DFT results

Task: estimate the PET-OMat-S (machine-learned potential) result for HgPb<sub>4</sub>STe<sub>4</sub> (R-3m).
Answer: conventional cell volume (hexagonal axes, Z = 3) 970.7 Å³

Q: What does r2SCAN meta-GGA give for post-perovskite CaIrO<sub>3</sub>?
A: The conventional cell volume is 226.0 Å³ and the number of atoms in the cell is 20.